r2SCAN run on Ce2GdTh5 (I4mm) finished: unit cell volume = 506.4 Å³, number of formula units Z = 2
r2SCAN run on Ac3Ru2O10 (actinium ruthenium oxide) (C2/m) finished: unit cell volume = 421.2 Å³, number of atoms in the cell = 30
PBE run on lead dichloride (PbCl2) (Fm-3m) finished: unit cell volume = 351.4 Å³, number of atoms in the cell = 12
PBEsol run on Li-Zn-Ga compound LiZn5Ga4 (R-3m) (remark: doubtful: it relaxed to a cell whose proportions differ from the given one's by over 8%) finished: unit cell volume (hexagonal axes) = 467.5 Å³, number of formula units Z = 3, volume per atom = 15.58 Å³
PBEsol run on Hf-Ti-In-Al compound HfTiInAl (P4mm) finished: unit cell volume (4 atoms) = 73.34 Å³
LDA run on AgNb2B6 (P6/mmm) finished: unit cell volume (9 atoms) = 83.02 Å³, volume per atom = 9.225 Å³
PBEsol run on BaBi2O6 (P-31m) finished: unit cell volume (9 atoms) = 156.0 Å³
PBEsol run on vanadyl molybdate (VMoO5) (P4/n) finished: unit cell volume (Z = 2) = 192.4 Å³, volume per atom = 13.74 Å³
PBEsol run on CsCl-type MgY finished: unit cell volume (Z = 1) = 53.08 Å³
r2SCAN+SOC run on LiGeSb (P63mc) finished: unit cell volume = 145.0 Å³, number of atoms in the cell = 6
vdW-DF3-opt1 run on LiNCO (R-3) finished: unit cell volume (hexagonal axes) = 918.2 Å³, number of formula units Z = 18, volume per atom = 12.75 Å³
r2SCAN run on Mo-Co-Sn compound Mo2CoSn (Pnma) finished: unit cell volume (48 atoms) = 775.7 Å³